Computed values

Formula; System; Theory; Remark; Result
thoreaulite (SnTa2O6); Ta_Sn defect; r2SCAN with HSE06 band edges; further charges may be stable; "ZPL of the conduction-band-to-defect transition (initial charge state +3) 1.75 eV; lattice relaxation energy for electron capture by the +3 charge state 0.87 eV; mean phonon energy E_ph for capture of an electron by the +3 charge state 66 meV; Huang–Rhys factor S (lower bound, electron capture, q = +3) 13.2; classical energy barrier to non-radiative electron capture by the defect in charge state +3 0.23 eV; PL peak position for radiative electron capture by the +3 charge state 0.89 eV"
Fm-3m LiCl(100) on F-43m AlP(110), fit 2; -; r2SCAN+rVV10; -; "W_sep 0.363 J m⁻²; shortest interatomic distance across the interface 2.32 Å; interface dipole barrier -1.19 eV"